Crystal; Space group; Functional; Result
In4GaP3As2; R3m; GGA-PBEsol; "cell volume (hexagonal axes) 763.2 Å³; number of formula units Z 3; volume per atom 25.44 Å³"
Ba2Ag3AlSn4; P-4m2; r²SCAN; cell volume (10 atoms) 266.7 Å³
Co1 Si2; I4/mcm; DFT-LDA; cell volume (Z = 4) 139.8 Å³
B5 N6 Sb1; R32; PBE+D3(BJ); cell volume (hexagonal axes, Z = 3) 375.5 Å³
As2 Ba1 S4; P1; r²SCAN+rVV10; "cell volume 189.4 Å³; number of formula units Z 1"
B2 Mo2 O9; C2; r²SCAN; "cell volume (26 atoms) 342.7 Å³; volume per atom 13.18 Å³"
Al2 Fe1 O4; Fd3̄m; r²SCAN; "cell volume (56 atoms) 538.2 Å³; volume per atom 9.610 Å³"
rock-salt GaN; Fm-3m; GGA-PBE; "cell volume 77.79 Å³; number of formula units Z 4; volume per atom 9.724 Å³"